First-principles data

DFT (PBE) run on rock-salt magnesium selenide (Fm-3m) finished: unit cell volume (8 atoms) = 166.7 Å³, volume per atom = 20.84 Å³